Formula; Method; Remark; Result
yttrium zirconium hafnium oxide glass (Zr/(Y+Zr+Hf) = 0.43, Hf/(Y+Zr+Hf) = 0.14); r2SCAN+rVV10; "a learned potential made the glass; this method failed its lab check; its conductivities tend to be low"; vibrational thermal conductivity at 600 K in the Allen–Feldman model 1.09 W/(m·K)
titanium hafnium oxide glass (Ti0.63Hf0.37O2); r2SCAN+rVV10; "a learned potential made the glass; this method failed its lab check; its conductivities tend to be low"; "vibrational thermal conductivity at 100 K in the Allen–Feldman model 0.422 W/(m·K); vibrational thermal conductivity at 150 K in the Allen–Feldman model 0.619 W/(m·K); vibrational thermal conductivity at 200 K in the Allen–Feldman model 0.771 W/(m·K); vibrational thermal conductivity at 250 K in the Allen–Feldman model 0.883 W/(m·K); vibrational thermal conductivity at 400 K in the Allen–Feldman model 1.07 W/(m·K); vibrational thermal conductivity at 500 K in the Allen–Feldman model 1.13 W/(m·K)"
amorphous Si63Y37 oxide; r2SCAN+rVV10; "a learned potential made the glass; this method failed its lab check; its conductivities tend to be low"; "vibrational thermal conductivity at 100 K in the Allen–Feldman model 0.404 W/(m·K); vibrational thermal conductivity at 150 K in the Allen–Feldman model 0.535 W/(m·K); vibrational thermal conductivity at 200 K in the Allen–Feldman model 0.623 W/(m·K); vibrational thermal conductivity at 250 K in the Allen–Feldman model 0.686 W/(m·K); vibrational thermal conductivity at 400 K in the Allen–Feldman model 0.796 W/(m·K); vibrational thermal conductivity at 500 K in the Allen–Feldman model 0.835 W/(m·K)"
zirconium lutetium lanthanum hafnium oxide glass (Lu/(Zr+Lu+La+Hf) = 0.18, La/(Zr+Lu+La+Hf) = 0.13, Hf/(Zr+Lu+La+Hf) = 0.05); r2SCAN+rVV10; "a learned potential made the glass; this method failed its lab check; its conductivities tend to be low"; "vibrational thermal conductivity at 100 K in the Allen–Feldman model 0.428 W/(m·K); vibrational thermal conductivity at 150 K in the Allen–Feldman model 0.597 W/(m·K); vibrational thermal conductivity at 200 K in the Allen–Feldman model 0.717 W/(m·K); vibrational thermal conductivity at 250 K in the Allen–Feldman model 0.800 W/(m·K); vibrational thermal conductivity at 400 K in the Allen–Feldman model 0.929 W/(m·K); vibrational thermal conductivity at 500 K in the Allen–Feldman model 0.967 W/(m·K)"
tantalum gallium titanium niobium oxide glass (Ga/(Ta+Ga+Ti+Nb) = 0.19, Ti/(Ta+Ga+Ti+Nb) = 0.16, Nb/(Ta+Ga+Ti+Nb) = 0.07); r2SCAN+rVV10; "a learned potential made the glass; this method failed its lab check; its conductivities tend to be low"; "vibrational thermal conductivity at 100 K in the Allen–Feldman model 0.390 W/(m·K); vibrational thermal conductivity at 150 K in the Allen–Feldman model 0.528 W/(m·K); vibrational thermal conductivity at 200 K in the Allen–Feldman model 0.626 W/(m·K); vibrational thermal conductivity at 250 K in the Allen–Feldman model 0.699 W/(m·K); vibrational thermal conductivity at 400 K in the Allen–Feldman model 0.824 W/(m·K); vibrational thermal conductivity at 500 K in the Allen–Feldman model 0.866 W/(m·K)"
hafnium aluminum oxide glass (Al/(Hf+Al) = 0.28); r2SCAN+rVV10; "a learned potential made the glass; this method failed its lab check; its conductivities tend to be low"; "vibrational thermal conductivity at 100 K in the Allen–Feldman model 0.383 W/(m·K); vibrational thermal conductivity at 150 K in the Allen–Feldman model 0.550 W/(m·K); vibrational thermal conductivity at 200 K in the Allen–Feldman model 0.683 W/(m·K); vibrational thermal conductivity at 250 K in the Allen–Feldman model 0.784 W/(m·K); vibrational thermal conductivity at 400 K in the Allen–Feldman model 0.951 W/(m·K); vibrational thermal conductivity at 500 K in the Allen–Feldman model 1.00 W/(m·K)"
SiAlON glass (29.8 at.% Si, 9.9 at.% Al, 32 at.% O and 28.3 at.% N); r2SCAN+rVV10; "a learned potential made the glass; this method failed its lab check; its conductivities tend to be low"; "vibrational thermal conductivity at 100 K in the Allen–Feldman model 0.480 W/(m·K); vibrational thermal conductivity at 150 K in the Allen–Feldman model 0.749 W/(m·K); vibrational thermal conductivity at 200 K in the Allen–Feldman model 0.951 W/(m·K); vibrational thermal conductivity at 250 K in the Allen–Feldman model 1.10 W/(m·K); vibrational thermal conductivity at 400 K in the Allen–Feldman model 1.37 W/(m·K); vibrational thermal conductivity at 500 K in the Allen–Feldman model 1.46 W/(m·K)"
Se-Ga-Ge glass (26 at.% Ga and 25 at.% Ge, balance Se); r2SCAN+rVV10; "a learned potential made the glass; this method failed its lab check; its conductivities tend to be low"; "vibrational thermal conductivity at 100 K in the Allen–Feldman model 0.207 W/(m·K); vibrational thermal conductivity at 150 K in the Allen–Feldman model 0.227 W/(m·K); vibrational thermal conductivity at 200 K in the Allen–Feldman model 0.235 W/(m·K); vibrational thermal conductivity at 250 K in the Allen–Feldman model 0.240 W/(m·K); vibrational thermal conductivity at 400 K in the Allen–Feldman model 0.245 W/(m·K); vibrational thermal conductivity at 500 K in the Allen–Feldman model 0.246 W/(m·K)"